calcium sulphate [Cmcm] by DFT (LDA) → unit cell volume 312.8 Å³, number of formula units Z 4